DFT results

With DFT (r2SCAN), we obtain for ZnCa (Pnma) an unscreened Drude plasma energy of 4.55 eV, a lowest bare plasma energy over all polarisations of 3.40 eV, a lowest volume plasmon energy Ep of 10.50 eV, a quasi-static Q_LSPR (−ε1/ε2) at 633 nm of 1.4, a solar energy absorption of an opaque layer of 26 % and a visible light transmission (VLT) through a 10 nm film of 47 %.

With DFT (r2SCAN), we obtain for AuCu3-type Tl3Y (Pm-3m) a density of electronic states g(E) within roughly 0.2 eV on either side of the Fermi level of 0.506 states/eV per atom, a Fermi velocity averaged over the Fermi surface of 6.915 10⁵ m/s, a G_Hill of 18.32 GPa, a Young's modulus (Voigt–Reuss–Hill average) of 49.43 GPa, a single-crystal elastic constant C11 of 73.70 GPa and a single-crystal elastic constant C12 of 44.90 GPa.

Calculations on Ba2PrSbO6 (R-3) with DFT (r2SCAN) yield a shortest Sb–O distance of 2.00 Å, a shortest Pr–O distance of 2.35 Å and a shortest Ba–O distance of 2.78 Å.

With DFT (r2SCAN), we obtain for Sn2Be2AsP3 (C2) a formation energy from the elements of -0.28 eV atom⁻¹.

With DFT (r2SCAN), we obtain for Cs2NaPuF6 (Fm-3m) an E above hull of 6 meV atom⁻¹, an atomisation energy per atom of 4.53 eV atom⁻¹, a mass per unit volume of 5.55 g/cm^3 and a formation energy with SOC of -3.420 eV atom⁻¹.

With DFT (r2SCAN), we obtain for Tl2GaTiAs3O12 (P2_13) a LTC in the direction of easiest heat flow at 300 K from the phonon Boltzmann equation at the r2SCAN level of 1.15 W/(m K).

Calculations on Ru at an interstitial site in wurtzite AlN (P6_3mc) (in the growth environment that most promotes this defect) with r²SCAN with HSE06 band edges yield a ΔHf (EF = E_VBM + Eg/2) of 7.91 eV.

Calculations on NiLaSi (I4_1md) with DFT (r2SCAN) yield an ε1 at 633 nm of -3.4 and an imaginary dielectric function ε2(633 nm) of 17.

Calculations on Si2Se (Cmcm) (temp. 600 K) with r²SCAN+rVV10 yield a single-grain lattice thermal conductivity κl (a axis, 100 nm grain) of 9.4 W/(m K), a κL ∥ b (within one 100 nm grain) of 0.57 W/(m K) and a lattice thermal conductivity κL of an individual 100 nm crystallite along the c axis of 9.6 W/(m K).

With DFT (r2SCAN), we obtain for CrSbSe (P213) (at 600 K) a median MFP of heat-carrying phonons of 62 nm, a v_median of heat-carrying phonons of 2.4 km s⁻¹ and a median phonon lifetime (heat-carrying modes) of 22 ps.

Calculations on anti-ThCr2Si2-type BiLa2O2 with DFT (LDA) yield a density of electronic states g(E) within roughly 0.2 eV on either side of the Fermi level of 0.155 states/eV per atom.

Calculations on Pd4FeV (P4/mmm) with DFT (r2SCAN) yield a formation energy from the elements of -0.22 eV atom⁻¹.

Calculations on BaSi2O2N2 (Pbcn) with DFT (r2SCAN) yield a conduction-band effective mass along c of 0.45 m₀, an electron mass parallel to the b-axis of 0.45 m₀ and a conduction-band effective mass along a of 30 m₀.

With r²SCAN+rVV10, we obtain for Y4PTe2Se (P2/m) a centre of gravity of the occupied Te 5p states with respect to the Fermi energy of -4.10 eV, a Se 4p PDOS per atom integrated over occupied states of 4.6 and a centre of gravity of the occupied Se 4p states with respect to the Fermi energy of -5.19 eV.

With hybrid DFT (HSE06), we obtain for a (10-11)-oriented Na3As surface (P6_3/mmc) (Na-terminated, with 2 Na beneath, from the bulk band edges) a surface ionization energy of 2.87 eV.

With DFT (LDA), we obtain for a Hg-for-Al substitution in AlAgZr (P6_3/mmc) (1 out of 12) (remark: doubtful: it includes the strain energy of another functional's geometry) a substitutional energy of 0.23 eV.

Calculations on V2MnO6 (C2/c) with r²SCAN+U yield a local magnetic moment on Mn of 4.11 μ_B and a local magnetic moment on V of 0.13 μ_B.

Calculations on a-HfO2 with a crystalline Hf3NbC4 metal gate, with 2 interfacial O atoms per nm² with DFT (r2SCAN) (remark: a learned potential made the glass; this method failed its lab check) yield an effective gate work function φm,eff of 5.027 eV.

With hybrid DFT (HSE06), we obtain for CoZrGe (Pnma) a cell volume per atom of 15.2 Å3/atom.

With DFT (r2SCAN), we obtain for NiMg2 (I4/mmm) a Drude plasma frequency of 6.03 eV, an rms Fermi velocity ⟨v_F²⟩^(1/2) of 7.72 ×10⁵ m/s, an electrical resistivity times electron MFP of 12.3 ×10⁻¹⁶ Ω m², a lowest plasma frequency ωp of 5.89 eV, an ωp,max of 6.30 eV and a resistivity–mean free path product along the best axis of 11.9 ×10⁻¹⁶ Ω m².

Calculations on PuLi2Cs2Te4 (C2/m) with r²SCAN+rVV10 yield a Vzz at the Cs nucleus of -4.37 ×10²¹ V/m², a (Vxx − Vyy)/Vzz at the Cs site of 0.01, a size of the Cs NMR quadrupolar coupling CQ of 0.363 MHz, a maximum cesium nuclear quadrupole resonance (NQR) frequency of 0.078 MHz, a Vzz at the Li nucleus of 0.028 ×10²¹ V/m² and a (Vxx − Vyy)/Vzz at the Li site of 0.84.

With HSEsol, we obtain for Mo2Mg4O9 (P-3c1) a calculated VBM–CBM gap of 1.44 eV.

With DFT-PBEsol, we obtain for Ga3AgSr2 (P-6m2) a lowest optical phonon frequency at Γ (imaginary shown as negative) of 48.51 cm-1, a phonon-induced electrical resistivity parallel to the basal plane at 300 K of 42.82 micro-ohm cm, a c-axis resistivity due to electron-phonon scattering at 300 K of 53.09 micro-ohm cm, a λep of 0.716 and an electronic mean free path at T = 300 K of 3.330 nm.

Calculations on neutral antisite Ir on the Al sublattice (site 1 of 2) in Al2Ir2Fe2TiZr (P-4m2) (cell size N_atoms = 32) with DFT-PBEsol yield a total spin moment per cell of 1.968 μ_B and a largest on-site spin moment of 0.539 μ_B.